vdW-DF-cx predicts that Mo2ReSi (space group P42/mmc) has a magnetic moment per formula unit of 0.00 μB.
r2SCAN+rVV10 predicts that TcO3F (space group P21, #4) has a magnetic moment per formula unit of 0.00 μB.
r2SCAN+rVV10 gives HfSnO4 (space group Pmn21, #31) a magnetic moment per formula unit of 0.00 μB.
r2SCAN+rVV10 gives Y3SbTe3 (space group R3m, #160) a magnetic moment per formula unit of 0.00 μB.
WC gives Pd3PtNi8 (space group C2/m) (remark: another spin order may be lower) a magnetic moment per formula unit of 6.54 μB.
r2SCAN+rVV10 predicts that LuHfNbO6 (space group P-1, #2) has a magnetic moment per formula unit of 0.00 μB.
DFT-LDA gives Zr6FeBi2 (space group P-62m, #189) a magnetic moment per formula unit of 0.00 μB.
r2SCAN meta-GGA gives BaAs2O6 (space group P4132, #213) a magnetic moment per formula unit of 0.00 μB.